Simulation summary

Q: What does r²SCAN+SOC give for the (100) surface of BaAl2S4 [P4/nbm] (15.3 Å film)?
A: The surface electron affinity (EA) is 2.5 eV.

Task: estimate the HSE06 result for a (110)-oriented surface of MgAlON [Pca2₁, No. 29] (terminated by AlN over MgO, from the bulk band edges).
Answer: surface electron affinity (EA) 1.8 eV

Q: What does HSE06 give for a (010)-oriented surface of PZT 40/60 [Pmm2, No. 25] (terminated by half a plane of PbO over ZrO₂, PbO and TiO₂, from the bulk band edges)?
A: The surface electron affinity (EA) is 2.7 eV.

Q: What does HSE06 give for a (101̄1)-oriented surface of Sr₃Mg₂Cu₂Sb₄ [P3̄m1, No. 164] (terminated by Cu over Sb, Sr, Mg and Sb, from the bulk band edges)?
A: The surface electron affinity (EA) is 2.8 eV.

Q: What does PBEsol give for a (112̄0)-oriented surface of RbLaSe₂ [R3̄m, No. 166] (17.6 Å slab)?
A: The surface electron affinity (EA) is 2.3 eV.

Task: estimate the r²SCAN+rVV10 result for the (011) surface of C2H7N4NaO2 [Pnma] (ending in H over H3N, from the bulk band edges).
Answer: surface electron affinity (EA) 1.1 eV

Q: What does r2SCAN give for a (100)-oriented surface of Al₂BP₂As [I4̄m2, No. 119] (9.1 Å slab)?
A: The surface electron affinity (EA) is 5.0 eV.